First-principles data

IrGe in contact with Si(111) | r²SCAN with HSE06 band edges | barrier height Φ_Bn 0.690 eV | barrier height Φ_Bp 0.429 eV